rVV10 predicts that YSnSe2O [P4/nmm] has a mean density of states in a window of roughly ±0.4 eV centred on EF of 0.228 states/eV per atom.

r2SCAN gives HfZrNbN3 [P63mc] a mean density of states in a window of roughly ±0.4 eV centred on EF of 0.217 states/eV per atom.

PBEsol predicts that a germanium-for-cobalt substitution (Ge_Co) (next to 3 B) in tau-Co₂₃B₆ (substituted fraction x = 1/23) has a mean density of states in a window of roughly ±0.4 eV centred on EF of 1.082 states/eV per atom, a DOS spin polarization near EF of -49.00 %, a cell spin magnetic moment of 24.91 μB and a highest spin moment of any atom of 1.990 μB.

LDA predicts that V2Mn3 [Fmmm] has a mean density of states in a window of roughly ±0.4 eV centred on EF of 1.160 states/eV per atom.

r2SCAN predicts that orthorhombic Cr₂B (dichromium boride) [Fddd, orthorhombic] ((001) plane strained biaxially by +2.4%) has a mean density of states in a window of roughly ±0.4 eV centred on EF of 0.780 states/eV per atom, a strain energy Es of 21.34 meV atom⁻¹ and a mean biaxial stress (tension positive) of 14.72 GPa.

HSE06 predicts that monoclinic zirconium tantalum carbide Zr₃TaC₂ [Pm, monoclinic] has a mean density of states in a window of roughly ±0.4 eV centred on EF of 0.492 states/eV per atom.

PBEsol gives HfTa2C2 [Immm] (remark: doubtful: it relaxed to a cell whose proportions differ from the given one's by over 8%) a mean density of states in a window of roughly ±0.4 eV centred on EF of 0.312 states/eV per atom and a highest phonon frequency at q = 0 for the cell used in the calculation of 718.5 cm^-1.

mBEEF gives tetragonal TaCu₃Zn₂ intermetallic [P4/mmm, tetragonal] a mean density of states in a window of roughly ±0.4 eV centred on EF of 0.400 states/eV per atom.

r2SCAN gives monoclinic W₂O₅ (tungsten(V) oxide) [C2/c, monoclinic] ((001) biaxial strain, ε∥ = -3%, ε⊥ = 0) a mean density of states in a window of roughly ±0.4 eV centred on EF of 0.373 states/eV per atom, a strain energy Es of 32.04 meV atom⁻¹ and a mean biaxial stress (tension positive) of -15.23 GPa.

HSE06 predicts that CoPd3Au2Sn8 [Pm] has a mean density of states in a window of roughly ±0.4 eV centred on EF of 0.313 states/eV per atom.

OFR2 predicts that hexagonal tin germanide SnGe [P6₃/mmc, hexagonal] has a mean density of states in a window of roughly ±0.4 eV centred on EF of 0.059 states/eV per atom.

HSE12 gives a neutral Nb-on-Mo antisite in NbWMoS6 [P3m1] (36-atom cell) a mean density of states in a window of roughly ±0.4 eV centred on EF of 0.261 states/eV per atom.

HSE06 gives a scandium-for-titanium substitution (Sc_Ti) in Heusler TiPd₂Al [Fm-3m, cubic] (substituted fraction x = 1/8) a mean density of states in a window of roughly ±0.4 eV centred on EF of 0.510 states/eV per atom.

r2SCAN predicts that CaFeC [P4/nmm] has a mean density of states in a window of roughly ±0.4 eV centred on EF of 0.628 states/eV per atom.

HSE06 gives In substituting for Cr in NbCrN [P4/nmm] (1 in 8) a mean density of states in a window of roughly ±0.4 eV centred on EF of 0.306 states/eV per atom.

PBEsol predicts that Si4C3Ge [Amm2] has a mean density of states in a window of roughly ±0.4 eV centred on EF of 0.113 states/eV per atom.

r2SCAN+rVV10 predicts that Zr2Co3Al [R-3m] has a mean density of states in a window of roughly ±0.4 eV centred on EF of 0.941 states/eV per atom.

PBEsol gives a germanium-for-gallium substitution (Ge_Ga) (site 2 of 3) in orthorhombic U₃Ga₅ intermetallic [Cmmm, orthorhombic] (10% Ge substitution) a mean density of states in a window of roughly ±0.4 eV centred on EF of 1.466 states/eV per atom, a DOS spin polarization near EF of 7.23 %, a cell spin magnetic moment of 4.525 μB and a highest spin moment of any atom of 0.643 μB.

GAM gives Bi substituting for Sb in Au7AgIn2Sb2 [C2/m] (1 in 4) a mean density of states in a window of roughly ±0.4 eV centred on EF of 0.415 states/eV per atom.

PBEsol gives IrSn4 [Ccce] a mean density of states in a window of roughly ±0.4 eV centred on EF of 0.372 states/eV per atom.

r2SCAN predicts that Y2Rh3Sn5 [Cmc21] has a mean density of states in a window of roughly ±0.4 eV centred on EF of 0.408 states/eV per atom.

optB88-vdW predicts that Cs2PbCrCl6 [I4/m] has a mean density of states in a window of roughly ±0.4 eV centred on EF of 0.210 states/eV per atom, a DOS spin polarization near EF of 100 % and a highest spin moment of any atom of 3.579 μB.

r2SCAN gives monoclinic Sr₃Ag₂Zn intermetallic [P2/m, monoclinic] a mean density of states in a window of roughly ±0.4 eV centred on EF of 0.731 states/eV per atom and a highest phonon frequency at q = 0 for the cell used in the calculation of 125.8 cm^-1.

r2SCAN+SOC predicts that ZrTi2MoZn2 [Cmmm] has a mean density of states in a window of roughly ±0.4 eV centred on EF of 0.797 states/eV per atom and an excess enthalpy over a mechanical mixture of Cmmm Ti₃MoZn₂ and Cmmm Zr₃MoZn₂ of 47.07 meV atom⁻¹.